Simulation summary

[r2SCAN meta-GGA] rhombohedral Ba₂RhIrZn₆ in No. 166: states at the Fermi level per eV per atom of its element (Ba 5d) = 1.01, states at the Fermi level per eV per atom of its element (Rh 4d) = 0.33, states at the Fermi level per eV per atom of its element (Ir 5d) = 0.20, states at the Fermi level per eV per atom of its element (Zn 3d) = 0.011